- Sc5Mg2Rh2Pd (space group P4/mbm): DFT-r2SCAN cell volume V (Z = 2) 410.4 Å³
- CrAmCmHfO6 (space group F-43m): r2SCAN+U cell volume 504.0 Å³, number of atoms in the cell 40, volume per atom 12.60 Å³
- TlCrVI6 (space group P312): MACE-MPA-0 (machine-learned potential) unit cell volume (9 atoms) 360.1 Å³, volume per atom 40.01 Å³
- Mg4Rh2SnGe (space group P-6m2): DFT-r2SCAN conventional cell volume (8 atoms) 146.5 Å³
- GeSi3O8 (space group P312): DFT-PBEsol volume of the conventional unit cell 391.8 Å³, number of formula units Z 2
- LaRh (space group P6_3/mmc): DFT-PBEsol unit cell volume 95.44 Å³, number of atoms in the cell 4, volume per atom 23.86 Å³
- ScAl3O6 (space group C2/m): DFT-r2SCAN volume of the conventional unit cell 589.2 Å³, number of atoms in the cell 40
- Li2CoSi (space group F-43m): DFT-r2SCAN unit cell volume (Z = 4) 181.0 Å³
- La2RhCuAs2 (space group P-6m2): DFT-PBEsol conventional cell volume (6 atoms) 127.0 Å³
- Pd5Se (space group C2/m): DFT-r2SCAN conventional cell volume (12 atoms) 184.6 Å³
- kagome-staircase nickel orthovanadate: vdW-DF2 cell volume 596.4 Å³, number of atoms in the cell 52, volume per atom 11.47 Å³
- Fe2CoIr6 (space group P-31m): DFT-PBEsol cell volume V (9 atoms) 118.2 Å³, volume per atom 13.14 Å³
- ZrTiMoC (space group P-6m2): PET-OMat-S (machine-learned potential) volume of the conventional unit cell (Z = 2) 120.1 Å³
- B20 cobalt monogermanide (space group P2_13): DFT-r2SCAN volume of the conventional unit cell 96.56 Å³, number of formula units Z 4
- MoAl3 (space group P4/mmm): DFT (LDA) cell volume V 60.76 Å³, number of formula units Z 1
- YZrFe2CGe2 (space group Cm): DFT-r2SCAN volume of the unit cell 210.9 Å³, number of atoms in the cell 14